Computed values

With r2SCAN, we obtain for CuNaSe (space group F-43m, #216) a unit cell volume of 221.3 Å³, a number of formula units Z of 4 and a volume per atom of 18.44 Å³.
With LDA, we obtain for PbHfMg2O6 (space group Amm2, #38) a unit cell volume of 283.3 Å³ and a number of formula units Z of 2.
With PET-OMAD-S+D3(BJ) (machine-learned potential), we obtain for Al2AsSb (space group P-4m2, #115) a unit cell volume of 100.4 Å³ and a number of formula units Z of 1.
Calculations on Ta2KCs3Cl12 (space group P-4m2, #115) with PBE yield a unit cell volume (18 atoms) of 577.8 Å³.
Calculations on Sr3SSe2 (space group P-3m1) with r2SCAN yield a unit cell volume of 178.9 Å³ and a number of atoms in the cell of 6.
With PBE+D4, we obtain for CuRb2SbBr6 (space group P-3m1, #164) a unit cell volume of 322.7 Å³, a number of formula units Z of 1 and a volume per atom of 32.27 Å³.
Calculations on hcp Cu with WC yield a unit cell volume of 22.94 Å³ and a number of atoms in the cell of 2.
With MS0, we obtain for PbSiN2 (space group I-42d, #122) a unit cell volume (16 atoms) of 216.4 Å³ and a volume per atom of 13.53 Å³.
With PET-OMAD-S+D3(BJ) (machine-learned potential), we obtain for InAl2P3 (space group P3m1) a unit cell volume (6 atoms) of 128.7 Å³ and a volume per atom of 21.45 Å³.
Calculations on SnRu2PbO6 (space group P4/mmm, #123) with PBEsol yield a unit cell volume (Z = 1) of 120.7 Å³ and a volume per atom of 12.07 Å³.
Calculations on CuAgP2O4 (space group P1) with r2SCAN yield a unit cell volume of 118.4 Å³ and a number of formula units Z of 1.
Calculations on AuPtSb2 (space group P-3m1, #164) with r2SCAN yield a unit cell volume of 89.84 Å³, a number of formula units Z of 1 and a volume per atom of 22.46 Å³.